{"compound": "AgI3O8", "space_group": "Pnc2", "system": "Sm on Ag's site, site 2b at 0.5 0 0.03", "method": "HSE06", "remark": "further charges may be stable; 4f levels left out", "(2+/0) transition level above the valence band [eV]": 1.95, "(2+/0) transition level below the conduction band [eV]": 1.77}
{"compound": "AgCuAl2S4", "space_group": "I-42m, no. 121", "system": "Cu-on-Al antisite (CuAl)", "method": "HSE06", "(−/2−) double acceptor level above the valence band [eV]": 1.32, "(−/2−) double acceptor level below the conduction band [eV]": 1.26}
{"compound": "Ca2PdO4", "space_group": "Pbam, no. 55", "system": "substitutional La impurity at the Ca site (LaCa)", "method": "HSE06", "remark": "further charges may be stable", "(+/0) donor level above the valence band [eV]": 1.67, "(+/0) donor level below the conduction band [eV]": 0.77}
{"compound": "Mg2InPN4", "space_group": "Pmn21, no. 31", "system": "substitutional Zn impurity at the In site (ZnIn)", "method": "r2SCAN with HSE06 band edges", "remark": "further charges may be stable", "(0/−) acceptor level above the valence band [eV]": 0.77, "(0/−) acceptor level below the conduction band [eV]": 2.45}